Computed values

Within r2SCAN meta-GGA, YMnFeB$_2$ (space group I$\bar{4}$m2) (remark: metallic, and in good metals electrons carry most of the heat) is found to have a bulk-to-shear modulus ratio of 1.35, a compressional wave velocity of 6.48 km/s, a sound velocity v$_T$ (shear mode) of 3.95 km/s, a v$_m$ of 4.37 km/s, a Debye temperature T$_D$ of 563 K and a minimum lattice thermal conductivity of 1.5 W/m·K.

BaGa$_2$Se$_2$Te$_2$ (space group Cccm) was studied in DFT (PBEsol), where its Debye temperature derived from elastic moduli equals 181.5 K.